tetragonal TaMoCo5Cu (P4/mmm) / r2SCAN+rVV10 / volume of the unit cell 92.57 Å³ / number of atoms in the cell 8
tetragonal TiTe4 (P4/mcc) / r2SCAN+rVV10 / volume of the conventional unit cell 292.6 Å³ / number of atoms in the cell 10 / volume per atom 29.26 Å³